Simulation summary

- a-SiO2/largely crystalline HfO2 with a layer of (Po,La)Ox, Po:La = 75:25: r2SCAN with HSE06's opening (remark: a learned potential made the glass) calculated energy gap of the slab 3.853 eV
- a-SiO2/largely crystalline HfO2 with a layer of (Nb,Lu)Ox, Nb:Lu = 75:25: r2SCAN with HSE06's opening (remark: a learned potential made the glass) calculated energy gap of the slab 4.147 eV